DFT results

Calculations on IrMn₈ in No. 139 (lattice parameters set to IrNi₈ values) with optB88-vdW yield a mean density of states in a window of roughly ±0.2 eV centred on EF of 1.491 states/eV per atom. With AM05, we obtain for Zr₃Ta₃In₂ in No. 107 (lattice parameters set to Ta₃Nb₃In₂ values) a mean density of states in a window of roughly ±0.2 eV centred on EF of 0.747 states/eV per atom. With LAK, we obtain for Ti₂SiGe in No. 47 (shear strain of +1.5% between the [001] and [100] directions) a mean density of states in a window of roughly ±0.2 eV centred on EF of 0.517 states/eV per atom, a ⟨vF⟩ of 4.023 10⁵ m/s, a ΔE vs. the undeformed cell of 0.752 meV per atom and a shear stress of 1.029 GPa. With DFT-HSE06, we obtain for WRu₄ in No. 87 a mean density of states in a window of roughly ±0.2 eV centred on EF of 0.739 states/eV per atom, a Hill shear modulus of 174.2 GPa, a Young's modulus (Voigt–Reuss–Hill average) of 447.6 GPa, an elastic stiffness constant C11 of 546.5 GPa, an elastic stiffness constant C12 of 235.5 GPa and an elastic stiffness constant C13 of 265.6 GPa. Calculations on RuPt₂NiAl₄ in No. 65 ((010) biaxial strain, ε = +1%) with DFT (LDA) yield a mean density of states in a window of roughly ±0.2 eV centred on EF of 0.403 states/eV per atom. With DFT-PBEsol, we obtain for TiAu4 in C2/m a mean density of states in a window of roughly ±0.2 eV centred on EF of 0.443 states/eV per atom and an energy difference ΔE with respect to the I4/m phase of 57.90 meV per atom. With r2SCAN-L, we obtain for Ag₃Sn in No. 194 a mean density of states in a window of roughly ±0.2 eV centred on EF of 0.271 states/eV per atom and an energy difference ΔE with respect to the Pmmn phase of 6.42 meV per atom. With r2SCAN+rVV10, we obtain for Ni₄TiGe₃ in No. 229 a mean density of states in a window of roughly ±0.2 eV centred on EF of 0.704 states/eV per atom. Calculations on LiTe₂S in No. 8 with optB88-vdW yield a mean density of states in a window of roughly ±0.2 eV centred on EF of 0.333 states/eV per atom, a ⟨vF⟩ of 3.830 10⁵ m/s, an unscreened plasma energy averaged over polarisation directions of 2.404 eV and a ⟨ρλ⟩ (orientational average) of 38.53 10⁻¹⁶ Ω m². Calculations on Ta4B3P in R-3m (on the lattice of Ta4C3P) with DFT-PBEsol yield a mean density of states in a window of roughly ±0.2 eV centred on EF of 0.426 states/eV per atom. Calculations on Sc4AlInSi4 in P4/m with mBEEF yield a mean density of states in a window of roughly ±0.2 eV centred on EF of 0.319 states/eV per atom. Calculations on W₂CoAl₃ in No. 166 with DFT (LDA) yield a mean density of states in a window of roughly ±0.2 eV centred on EF of 0.308 states/eV per atom.